We ran r²SCAN+rVV10 on LiSn3Cl7 (C2221) and found that its mean Bader charge on lithium atoms is 0.91 e, its mean Bader charge on tin atoms is 1.34 e and its mean Bader charge on chlorine atoms is -0.71 e.

We ran r²SCAN on EuTa2N4 (Cmcm) and found that its electronic density of states N(E_F) with SO coupling is 0.61 per eV per atom.